{"compound": "Zr4CoPdP2", "space_group": "Pm", "method": "DFT (r2SCAN)", "cell volume V (Z = 1) [Å³]": 139.7}
{"compound": "HfSnS2Se2", "space_group": "Pm", "method": "vdW-DF", "cell volume V [Å³]": 165.3, "number of atoms in the cell": 6}
{"compound": "Co2PdNi4", "space_group": "R-3m", "method": "PET-OMat-S (machine-learned potential)", "cell volume V (hexagonal axes, 21 atoms) [Å³]": 243.0}
{"compound": "NaCa2Lu2AsSe2S2", "space_group": "C2/m", "method": "r2SCAN+rVV10", "cell volume V (20 atoms) [Å³]": 464.8}
{"compound": "B2 ZnAu", "method": "DFT (PBEsol)", "cell volume V (2 atoms) [Å³]": 30.66, "volume per atom [Å³]": 15.33}
{"compound": "Tl6WO12", "space_group": "R-3", "method": "PET-OMAD-S (machine-learned potential)", "cell volume V (hexagonal axes, Z = 3) [Å³]": 774.6}
{"compound": "CoPd", "space_group": "P-6m2", "method": "PW91", "cell volume V [Å³]": 26.82, "number of formula units Z": 1}
{"compound": "MoPt2Si3", "space_group": "Pmc21", "method": "DFT (r2SCAN)", "cell volume V (Z = 2) [Å³]": 176.8}
{"compound": "calcium molybdate", "space_group": "P21/c", "method": "r2SCAN+D3(BJ)-ATM", "cell volume V [Å³]": 796.7, "number of atoms in the cell": 24}
{"compound": "Ti2WFe3", "space_group": "P4/mmm", "method": "BEEF-vdW", "cell volume V (Z = 1) [Å³]": 79.17}
{"compound": "BaSr2WO6", "space_group": "C2/m", "method": "DFT (PBEsol)", "cell volume V (20 atoms) [Å³]": 312.3}
{"compound": "YRuZn", "space_group": "Pnma", "method": "DFT (r2SCAN)", "cell volume V [Å³]": 222.8, "number of atoms in the cell": 12}
{"compound": "Ag2SiSTe2", "space_group": "Cmc21", "method": "DFT (r2SCAN)", "cell volume V [Å³]": 644.9, "number of atoms in the cell": 24}
{"compound": "Y2PdZn", "space_group": "P4/mmm", "method": "DFT (r2SCAN)", "cell volume V [Å³]": 87.72, "number of atoms in the cell": 4}
{"compound": "cubic calcium zirconium oxide", "space_group": "Pm-3m", "method": "MACE-MPA-0+D3(BJ) (machine-learned potential)", "cell volume V (Z = 1) [Å³]": 70.94}
{"compound": "VRhPt", "space_group": "C2/m", "method": "DFT (r2SCAN)", "cell volume V (Z = 4) [Å³]": 169.2, "volume per atom [Å³]": 14.10}
{"compound": "Pt2NiIn", "space_group": "C2/m", "method": "PET-OMat-S (machine-learned potential)", "cell volume V (Z = 2) [Å³]": 125.6, "volume per atom [Å³]": 15.70}
{"compound": "Ga3Al3N5As", "space_group": "Pmm2", "method": "SevenNet-0 (machine-learned potential)", "remark": "doubtful: it relaxed to a cell whose proportions differ from the given one's by over 8%", "cell volume V (Z = 1) [Å³]": 154.2}
{"compound": "Ga4Al2In2Te3SeS4", "space_group": "Cm", "method": "PET-OMat-S+D3(BJ) (machine-learned potential)", "cell volume V [Å³]": 831.0, "number of formula units Z": 2}
{"compound": "Ta5V2", "space_group": "R-3m", "method": "hybrid DFT (HSE06)", "cell volume V (hexagonal axes, Z = 3) [Å³]": 351.7}
{"compound": "CoPdGe4", "space_group": "R-3m", "method": "DFT (r2SCAN)", "cell volume V (hexagonal axes) [Å³]": 293.2, "number of atoms in the cell": 18}
{"compound": "Zn3Sc2N4", "space_group": "R-3m", "method": "DFT (r2SCAN)", "cell volume V (hexagonal axes, 54 atoms) [Å³]": 614.5}
{"compound": "YAg2Al", "space_group": "Fm-3m", "method": "hybrid DFT (HSE06)", "cell volume V [Å³]": 317.9, "number of formula units Z": 4}
{"compound": "CuSbSe", "space_group": "Pmn21", "method": "PET-OMat-S (machine-learned potential)", "cell volume V [Å³]": 129.7, "number of formula units Z": 2, "volume per atom [Å³]": 21.62}
{"compound": "LaZnAsO", "space_group": "R-3m", "method": "hybrid DFT (HSE06)", "cell volume V (hexagonal axes, 24 atoms) [Å³]": 468.5, "volume per atom [Å³]": 19.52}
{"compound": "FeCoNi", "space_group": "I4mm", "method": "DFT (PBE)", "cell volume V [Å³]": 68.31, "number of atoms in the cell": 6, "volume per atom [Å³]": 11.39}
{"compound": "Sc5HfNi6", "space_group": "Immm", "method": "DFT (r2SCAN)", "cell volume V (Z = 2) [Å³]": 375.8}
{"compound": "Hf2NbC2", "space_group": "C2/c", "method": "DFT (r2SCAN)", "cell volume V [Å³]": 287.6, "number of formula units Z": 4}
{"compound": "ZnSb2F8", "space_group": "C2/m", "method": "DFT (r2SCAN)", "cell volume V [Å³]": 320.5, "number of formula units Z": 2}
{"compound": "boron selenide", "space_group": "Cmc21", "method": "MACE-MPA-0 (machine-learned potential)", "cell volume V [Å³]": 368.5, "number of formula units Z": 4}
{"compound": "Hf3WAl2C2", "space_group": "P3m1", "method": "DFT (PBEsol)", "cell volume V [Å³]": 122.3, "number of atoms in the cell": 8}
{"compound": "In3AlP3As", "space_group": "P1", "method": "PET-OMAD-S (machine-learned potential)", "cell volume V [Å³]": 394.6, "number of formula units Z": 2, "volume per atom [Å³]": 24.66}